{"formula": "Li3RuO4", "sg": "#13", "xc": "r²SCAN and HSE06", "static permittivity": 19.6}
{"formula": "ZnGeTeO6", "sg": "#149", "xc": "PBEsol", "static permittivity": 14.0}
{"formula": "Ba3LaY3O9", "sg": "#146", "xc": "r2SCAN", "static permittivity": 19.4}
{"formula": "CaGeS2", "sg": "#26", "xc": "r2SCAN", "static permittivity": 28.7}
{"formula": "CdBe3Te4", "sg": "#160", "xc": "r2SCAN", "static permittivity": 9.2}
{"formula": "Bi2Cu2O2TeSe", "sg": "P4mm", "xc": "r2SCAN", "static permittivity": 119.0}
{"formula": "NaLi2BP2O8", "sg": "#2", "xc": "r2SCAN", "static permittivity": 5.9}
{"formula": "B2PAs", "sg": "#122", "case": "-4.5% [110] uniaxial strain", "xc": "PBEsol", "remark": "doubtful", "static permittivity": 9.9}
{"formula": "LaYTi2O6", "sg": "#26", "xc": "r²SCAN+U and HSE06", "static permittivity": 21.5}
{"formula": "ScAu3O6", "sg": "#2", "xc": "PBEsol", "remark": "doubtful", "static permittivity": 12.4}
{"formula": "CaSc2O4", "sg": "#63", "xc": "PBEsol", "static permittivity": 22.0}
{"formula": "PbB2GeO6", "sg": "#148", "xc": "r2SCAN", "static permittivity": 15.8}
{"formula": "InGaYP3", "sg": "#186", "xc": "r2SCAN", "remark": "doubtful", "static permittivity": 12.5}
{"formula": "CsIrTe2", "sg": "#194", "xc": "PBEsol", "remark": "doubtful", "static permittivity": 15.2}
{"formula": "RbFe(HPO3)2", "sg": "#186", "xc": "r²SCAN+U and HSE06", "static permittivity": 7.4}
{"formula": "ilmenite-type ZnSiO3", "xc": "r2SCAN", "static permittivity": 12.4}
{"formula": "B-Nb2O5", "expt.": "Nb2O5 (amorphous): static permittivity 41.4 (ac value)", "xc": "r2SCAN", "static permittivity": 35.1}
{"formula": "AgRhSnS4", "sg": "#74", "xc": "r2SCAN", "static permittivity": 13.1}
{"formula": "Sr3PbSe4", "sg": "#123", "case": "-0.5% equibiaxial strain in (001)", "xc": "PBEsol", "remark": "doubtful", "static permittivity": 33.2}
{"formula": "SrCd2P2", "sg": "P-3m1", "xc": "r2SCAN", "static permittivity": 18.4}
{"formula": "NaLuO2", "sg": "P63/mmc", "case": "-2% uniaxial strain along [1-100]", "xc": "PBEsol", "static permittivity": 14.5}
{"formula": "Cs3SbS3", "sg": "#198", "xc": "r²SCAN and r²SCAN+rVV10", "static permittivity": 8.5}
{"formula": "SrCu3Zr4O12", "sg": "#204", "xc": "r²SCAN and HSE06", "static permittivity": 25.3}
{"formula": "CrMoO4", "sg": "I41md", "xc": "r²SCAN+U and HSE06", "static permittivity": 21.1}
{"formula": "Y3GaO6", "sg": "#36", "xc": "HSE06", "static permittivity": 13.6}
{"formula": "Y3WO6(BO3)", "sg": "#173", "xc": "r2SCAN", "static permittivity": 15.2}
{"formula": "Rb2C2O4", "sg": "#14", "xc": "r2SCAN", "static permittivity": 5.9}
{"formula": "Mg2MnO4", "sg": "#65", "xc": "r²SCAN+U and HSE06", "static permittivity": 9.9}
{"formula": "Ba3GdInS6", "sg": "#167", "xc": "r²SCAN+rVV10 and HSE06", "static permittivity": 14.6}
{"formula": "BaGa2Se2Te2", "sg": "Cccm", "xc": "PBEsol", "remark": "doubtful", "static permittivity": 11.9}
{"formula": "ordered Al0.5Ga0.5N", "sg": "#160", "xc": "r2SCAN", "static permittivity": 8.9}
{"formula": "Y2MoO6", "sg": "#136", "xc": "r2SCAN", "static permittivity": 33.2}